DFT results

Task: estimate the r2SCAN result for TiGaRuIr (P3m1) (3 + 3 superlattice).
Answer: formation energy from the elements -0.77 eV atom⁻¹